With r2SCAN+rVV10, we obtain for Ba₂Nb₂TeO₁₀ in Pbca a magnetic moment of 0.00 μB/formula unit.

With DFT (r2SCAN), we obtain for Be₂SnGeP₄ in I4̄ a total spin moment per formula unit of 0.00 μB.

Calculations on Bi2PdIrO8 in P2/m with DFT (r2SCAN) yield a total spin moment of 0.00 μB/formula unit.

Calculations on ThCr2Si2-type LaPd₂As₂ with DFT (r2SCAN) yield a magnetic moment per formula unit of 0.00 μB.

With DFT (r2SCAN), we obtain for Rb2AgHoF6 in P4/mmm (remark: another spin order may be lower) a net moment per formula unit of 3.91 μB.

With DFT (r2SCAN), we obtain for ScVIr₅SnB₂ in Pmc2₁ a net magnetic moment of 0.00 μB per formula unit.

Calculations on IrAu₅ in P1̄ with DFT-LDA yield a total spin moment of 0.00 μB/formula unit.

With r2SCAN0, we obtain for VAu₂ in Cmcm (remark: in its own antiferromagnetic order) a net moment per formula unit of 0.00 μB.

Calculations on GaFeO3 in R-3 with DFT-LDA yield a total spin moment of 0.00 μB per formula unit.

With DFT (r2SCAN), we obtain for CaNi2Ge in P63/mmc a magnetic moment of 0.00 μB/formula unit.

With DFT (r2SCAN), we obtain for Hf₄BN₃ in R3̄m a total magnetic moment of 0.00 μB/formula unit.

Calculations on MgIrSi in Pnma with DFT (r2SCAN) yield a net moment of 0.00 μB per formula unit.

With MS2, we obtain for mu-Nb₆Co₇ (remark: other calculations of this phase find no net moment) a net moment per formula unit of 2.26 μB.

Calculations on Ca₁₄Ti₁₃H₂O₃₉ in Pm with DFT (r2SCAN) yield a total magnetic moment per formula unit of 0.00 μB.

With DFT (r2SCAN), we obtain for MgZnFe₄O₈ in R3m a total spin moment of 10.00 μB per formula unit.

With DFT (r2SCAN), we obtain for Pt6Si in P4/mmm a total spin moment of 0.00 μB/formula unit.

Calculations on IrGaSn in Cmce with DFT (r2SCAN) yield a magnetic moment per formula unit of 0.00 μB.

With r2SCAN+U, we obtain for Bi₂Mn₂O₇ in C2/m a net magnetic moment per formula unit of 0.00 μB.

Calculations on IrCo₅Ni in Cm with SOGGA (remark: another spin order may be lower) yield a magnetic moment of 9.04 μB per formula unit.

With r2SCAN+rVV10, we obtain for Li₂Ti₂MoOF₁₄ in I4₁/a a magnetic moment of 0.00 μB/formula unit.

Calculations on Mg₄₇Zn₆SnN₃₆ in Cm with DFT (r2SCAN) yield a net moment of 0.00 μB per formula unit.

Calculations on FeMnB₈ in P2/m with DFT-LDA yield a total spin moment per formula unit of 0.42 μB.

With DFT (r2SCAN), we obtain for Co7Ge4 in P-6m2 a magnetic moment of 0.00 μB/formula unit.

With DFT (PBE), we obtain for Ba₂ZnSb₂ in Ibam a net moment of 0.00 μB/formula unit.

Calculations on Ag₈Hg₈CoSb₇Se₁₆ in P1 with r2SCAN+rVV10 yield a magnetic moment of 0.00 μB/formula unit.

Calculations on Mn₂IrCo₂CuAl₂ in Fmm2 with DFT (r2SCAN) (remark: another spin order may be lower) yield a magnetic moment of 9.34 μB/formula unit.

Calculations on Li₂La₂PdPt₃O₈ in Pmm2 with DFT (r2SCAN) yield a magnetic moment of 0.00 μB per formula unit.

Calculations on Mn₂IrCo₂PdGa₂ in P4̄m2 with optB86b-vdW (remark: another spin order may be lower) yield a total magnetic moment of 9.08 μB/formula unit.

Calculations on ScFe₂Ge₂ in I4/mmm with DFT (r2SCAN) yield a net moment of 5.27 μB/formula unit.

Calculations on orthorhombic GdCrO₃ with PBE+U yield a net moment of 4.0 μB per formula unit.

Calculations on Mn2Ga2Se5 in P-3m1 with MS0 (remark: not the ground state) yield a net magnetic moment per formula unit of 9.98 μB.

Calculations on half-Heusler YPdSb with r2SCAN+rVV10 yield a total magnetic moment per formula unit of 0.00 μB.